Simulation summary

According to r2SCAN+SOC, LaMn2Pt3 (space group P6/mmm) has an anisotropy constant K of 3.94 MJ/m³, a MCA energy of 1.4 meV per magnetic atom, an anisotropy field of 11 T, a dimensionless magnetic hardness (κ) of 2.53, a BH_max limit of 154 kJ/m³ and a magnetization due to electron spin of 0.88 T. According to r2SCAN+SOC, Cr2Pd9Ag (space group P4/mmm) has an anisotropy constant K of -0.31 MJ/m³ and a MCA energy of -0.17 meV per magnetic atom. At the r2SCAN+SOC level, TiV2Se4S2 (space group P3m1) shows an anisotropy constant K of -0.60 MJ/m³, a MCA energy of -0.35 meV per magnetic atom and a magnetization due to electron spin of 0.12 T. According to r2SCAN+SOC, Fe2ScB2 (space group No. 139) has an anisotropy constant K of 1.27 MJ/m³, a MCA energy of 0.21 meV per magnetic atom, an anisotropy field of 4.2 T, a dimensionless magnetic hardness (κ) of 1.65, a BH_max limit of 118 kJ/m³ and a magnetization due to electron spin of 0.77 T. At the r2SCAN+SOC level, MnAg2Cl4 (space group No. 121) shows an anisotropy constant K of 0.026 MJ/m³ and a MCA energy of 0.029 meV per magnetic atom. At the r2SCAN+SOC level, RhMn3Sc2Si4 (space group No. 115) shows an anisotropy constant K of 0.72 MJ/m³ and a magnetization due to electron spin of 0.11 T. According to r2SCAN+SOC, Fe2La2O5S2 (space group No. 12) has an anisotropy constant K of 0.0097 MJ/m³ and a MCA energy of 0.0057 meV per magnetic atom. According to r2SCAN+SOC, YScMn2Ge2C (space group Cm) has an anisotropy constant K of 0.075 MJ/m³ and a MCA energy of 0.027 meV per magnetic atom. At the r2SCAN+SOC level, alpha-NaFeO2 (space group R-3m) shows an anisotropy constant K of -1.35 MJ/m³ and a MCA energy of -0.36 meV per magnetic atom. According to r2SCAN+SOC, ZnPt4Ni3 (space group No. 139) has an anisotropy constant K of -6.74 MJ/m³, a MCA energy of -1.5 meV per magnetic atom and a magnetization due to electron spin of 0.41 T. According to r2SCAN+SOC, OsAlSr2O6 (space group No. 225) has an anisotropy constant K of 4.76 MJ/m³ and a MCA energy of 3.4 meV per magnetic atom. According to r2SCAN+SOC, Pt3FeTi (space group No. 15) has an anisotropy constant K of 0.50 MJ/m³, a MCA energy of 0.23 meV per magnetic atom, an anisotropy field of 2.4 T, a dimensionless magnetic hardness (κ) of 1.51, a BH_max limit of 55 kJ/m³ and a magnetization due to electron spin of 0.53 T. At the r2SCAN+SOC level, Nb3Fe8Pt (space group R3m) shows an anisotropy constant K of -1.77 MJ/m³, a MCA energy of -0.22 meV per magnetic atom and a magnetization due to electron spin of 1.24 T. At the r2SCAN+SOC level, RhZnSr2O6 (space group No. 87) shows an anisotropy constant K of 0.21 MJ/m³ and a MCA energy of 0.16 meV per magnetic atom. At the r2SCAN+SOC level, Fe2WB4 (space group No. 71) shows an anisotropy constant K of 0.76 MJ/m³ and a MCA energy of 0.14 meV per magnetic atom. According to r2SCAN+SOC, Rh4NiLa2P3 (space group No. 115) has an anisotropy constant K of -0.19 MJ/m³ and a MCA energy of -0.20 meV per magnetic atom.